1. tetragonal BeCd<sub>3</sub>Te<sub>4</sub> (space group No. 121): vdW-DF3-opt1 unit-cell volume 497.6 Å³, number of formula units Z 2
2. CaPbTi2O6 (space group P4mm): r²SCAN+rVV10 conventional cell volume 120.0 Å³, number of atoms in the cell 10
3. cubic PaBe<sub>13</sub> (space group No. 226): r²SCAN cell volume V (112 atoms) 1062 Å³, volume per atom 9.480 Å³
4. galena (PbS) (space group Fm-3m): revPBE unit cell volume (Z = 4) 221.8 Å³
5. orthorhombic La<sub>2</sub>Rh<sub>3</sub>Ga<sub>2</sub> (space group No. 63): r²SCAN unit cell volume (Z = 4) 565.0 Å³
6. Cs2LiAgBr4 (space group P4mm): r²SCAN+D3(BJ) volume of the unit cell (Z = 1) 272.3 Å³, volume per atom 34.04 Å³
7. Al3InSb4 (space group P-43m): r²SCAN volume of the unit cell 246.8 Å³, number of formula units Z 1, volume per atom 30.85 Å³
8. monoclinic AlTaO<sub>4</sub> (space group No. 13): HSE unit cell volume 120.1 Å³, number of atoms in the cell 12, volume per atom 10.01 Å³